DFT results

Cd3Y6Al2In (Immm) was studied in DFT-r2SCAN, where its unit cell volume equals 606.4 Å³, its number of atoms in the cell equals 24 and its volume per atom equals 25.27 Å³.
Li2TiWO6 (P4/mmm) was studied in DFT-PBEsol, where its unit cell volume equals 112.9 Å³ and its number of atoms in the cell equals 10.
Within DFT-r2SCAN, Fe2Ni3Cu (P4/mmm) is found to have a unit cell volume (6 atoms) of 66.52 Å³ and a volume per atom of 11.09 Å³.
Within DFT-r2SCAN, Li3WO4 (P2/c) is found to have a unit cell volume of 141.9 Å³, a number of formula units Z of 2 and a volume per atom of 8.870 Å³.
Within DFT-PBEsol, La8Sb5S3 (R-3m) is found to have a unit cell volume (hexagonal axes, 48 atoms) of 1447 Å³ and a volume per atom of 30.15 Å³.
Within DFT-PBE, TaMo5N6 (P-6m2) is found to have a unit cell volume (Z = 1) of 123.5 Å³.
AgNaCl2 (R-3m) was studied in PET-MAD-S 1.6 (machine-learned potential), where its unit cell volume (hexagonal axes, 12 atoms) equals 262.7 Å³.
MgZn2Te3 (Imm2) was studied in MACE-MPA-0 (machine-learned potential), where its unit cell volume (Z = 2) equals 376.7 Å³.
Within DFT (LDA), SrZrAu2Zn2 (P-3m1) is found to have a unit cell volume of 121.8 Å³ and a number of atoms in the cell of 6.
ZrAgSi (I4/mmm) was studied in DFT-PBEsol, where its unit cell volume (12 atoms) equals 207.4 Å³.
Within DFT-r2SCAN, MnP-type platinum monogermanide (Pnma) is found to have a unit cell volume of 131.4 Å³ and a number of formula units Z of 4.
Rb2SrBe2H8 (R-3m) was studied in DFT-r2SCAN, where its unit cell volume (hexagonal axes) equals 529.6 Å³ and its number of atoms in the cell equals 39.